Computed values

Formula  Symmetry  Functional  Interlayer sliding barrier (at the harder gap if there are two) [meV/Å^2]
BiInSe3  R-3m  optB86b-vdW  2.91